Computed values

tetragonal AgLi2SbS4 (I-4, No. 82) was studied in DFT-r2SCAN, where its single-axis rms displacement u_rms (Li, 298 K) equals 0.162 Å, its single-axis rms displacement u_rms (Ag, 298 K) equals 0.177 Å, its single-axis rms displacement u_rms (Sb, 298 K) equals 0.112 Å and its single-axis rms displacement u_rms (S, 298 K) equals 0.133 Å. Sr2GdMoO6 (P21/c) was studied in r²SCAN+U, where its single-axis rms displacement u_rms (Sr, 298 K) equals 0.089 Å, its single-axis rms displacement u_rms (Gd, 298 K) equals 0.066 Å, its single-axis rms displacement u_rms (Mo, 298 K) equals 0.058 Å and its single-axis rms displacement u_rms (O, 298 K) equals 0.094 Å. Within DFT-r2SCAN, rhombohedral Ag3YS3 (R-3, No. 148) is found to have a single-axis rms displacement u_rms (Ag, 298 K) of 0.208 Å, a single-axis rms displacement u_rms (Y, 298 K) of 0.113 Å and a single-axis rms displacement u_rms (S, 298 K) of 0.123 Å. Within DFT-r2SCAN, orthorhombic SnCrAgS4 (Imma, No. 74) is found to have a single-axis rms displacement u_rms (Ag, 298 K) of 0.120 Å, a single-axis rms displacement u_rms (Cr, 298 K) of 0.081 Å, a single-axis rms displacement u_rms (Sn, 298 K) of 0.090 Å and a single-axis rms displacement u_rms (S, 298 K) of 0.088 Å. Within DFT-r2SCAN, trigonal ScLaTeO6 (P-31c, No. 163) is found to have a single-axis rms displacement u_rms (La, 298 K) of 0.081 Å, a single-axis rms displacement u_rms (Sc, 298 K) of 0.076 Å, a single-axis rms displacement u_rms (Te, 298 K) of 0.063 Å and a single-axis rms displacement u_rms (O, 298 K) of 0.090 Å. monoclinic BaP3 (P2_1/c, No. 14) was studied in r²SCAN+rVV10, where its single-axis rms displacement u_rms (Ba, 298 K) equals 0.111 Å and its single-axis rms displacement u_rms (P, 298 K) equals 0.102 Å. rhombohedral Ca2TeSe (R-3m, No. 166) was studied in r²SCAN+rVV10, where its single-axis rms displacement u_rms (Ca, 298 K) equals 0.102 Å, its single-axis rms displacement u_rms (Te, 298 K) equals 0.094 Å and its single-axis rms displacement u_rms (Se, 298 K) equals 0.095 Å. Sr3Si2As4 (C2/c) was studied in r²SCAN+rVV10, where its single-axis rms displacement u_rms (Sr, 298 K) equals 0.103 Å, its single-axis rms displacement u_rms (Si, 298 K) equals 0.088 Å and its single-axis rms displacement u_rms (As, 298 K) equals 0.093 Å.